Calculated properties

Q: What does PBEsol give for Ba2Nd7P6 (R-3m)?
A: The cell volume V (hexagonal axes, 45 atoms) is 1327 Å³ and the volume per atom is 29.49 Å³.

Q: What does PET-MAD-S 1.6 (machine-learned potential) give for cubic La₂AgPb (Fm3̄m)?
A: The cell volume V (Z = 4) is 486.8 Å³ and the volume per atom is 30.43 Å³.

Task: estimate the HSE06 result for orthorhombic Ba₂PdO₃ (Immm).
Answer: cell volume V (Z = 2) 208.4 Å³

Q: What does HSE06 give for monoclinic Ca₂LaYZn₂ (Pm)?
A: The cell volume V is 182.3 Å³ and the number of atoms in the cell is 6.

Q: What does SevenNet-l3i5 (machine-learned potential) give for tetragonal SrHfO₃ (P4/mbm)?
A: The cell volume V (Z = 2) is 139.5 Å³ and the volume per atom is 13.95 Å³.

Task: estimate the PET-OMAD-S (machine-learned potential) result for orthorhombic GaAl₃P₃N (Pmm2).
Answer: cell volume V 138.1 Å³ and number of formula units Z 1

Task: estimate the r²SCAN result for rhombohedral CaLaNi₁₇ (R3m).
Answer: cell volume V (hexagonal axes, Z = 3) 715.9 Å³

Task: estimate the r²SCAN result for monoclinic Y₃Au₃Zn₈ (C2/m).
Answer: cell volume V 506.5 Å³ and number of atoms in the cell 28

Q: What does PW91 give for cubic W (Fm3̄m)?
A: The cell volume V is 66.26 Å³, the number of atoms in the cell is 4 and the volume per atom is 16.57 Å³.

Q: What does LDA give for monoclinic C₅FeO₅ (C2/c)?
A: The cell volume V (Z = 4) is 607.6 Å³.

Q: What does r²SCAN give for orthorhombic MnPaSe₃ (Cmcm)?
A: The cell volume V (20 atoms) is 463.2 Å³ and the volume per atom is 23.16 Å³.

Task: estimate the PET-OMAD-S (machine-learned potential) result for trigonal MgZn₂O₃ (P3̄m1).
Answer: cell volume V (6 atoms) 57.56 Å³